formula & symmetry & method & intrinsic thermopower along the most conductive direction at 600 K [μV/K] & intrinsic thermopower along the most conductive direction at 900 K [μV/K] & 600 K undoped thermopower along the axis of second-highest σ [μV/K] & 900 K undoped thermopower along the axis of second-highest σ [μV/K] & intrinsic Seebeck coefficient along the least conductive principal axis at 600 K [μV/K] & intrinsic Seebeck coefficient along the least conductive principal axis at 900 K [μV/K] \\
\hline
monoclinic SrGe₃S₄ & No. 6 & HSE06+SOC & -584 & -374 & -442 & -270 & 349 & 234 \\